cubic V2MoCr in Fm-3m, No. 225 by DFT-PBEsol => lowest q = 0 optical phonon frequency ν_opt (minus sign if imaginary) 244.2 cm^-1
rhombohedral Ga4PBiSb2 in R3m, No. 160 by DFT-PBEsol => near-Fermi-level density of states (DOS, window half-width ≈ 0.2 eV) 0.082 states/eV per atom
rhombohedral ordered Mg0.2Cd0.8S0.4Se0.6 in R3m, No. 160 by BLYP => electron band mass 0.09 m_e
monoclinic PtIn5 in P2_1/m, No. 11 by DFT (r2SCAN) => Pt 5d contribution to N(EF) in states per eV per Pt atom 0.20, In 5s contribution to N(EF) in states per eV per In atom 0.11, In 5p contribution to N(EF) in states per eV per In atom 0.29
cubic Sr2NiPtZn6 in Fm-3m, No. 225 by DFT (r2SCAN) => σ_abs/V for a small spherical nanoparticle in water at λ = 400–700 nm 14 μm²/μm³, σ_abs/V for a small spherical nanoparticle in water at λ = 700–1350 nm 8.3 μm²/μm³
orthorhombic Y3BO6 (yttrium oxyborate) in Pnma, No. 62 by DFT (r2SCAN) => V/N 13 Å^3/atom
triclinic Ag2PbRhCl8 in P-1, No. 2 by r²SCAN+rVV10 => DOS at EF with SOC 0.42 per eV per atom
RhPt6Cu in C2/m by DFT (r2SCAN) => ħω_p 4.43 eV, Fermi velocity vF (rms) 2.90 ×10⁵ m/s, ρλ 8.53 ×10⁻¹⁶ Ω m², smallest principal plasma frequency 4.30 eV, Drude plasma energy (maximum over directions) 4.51 eV, resistivity–mean free path product along the best axis 8.15 ×10⁻¹⁶ Ω m²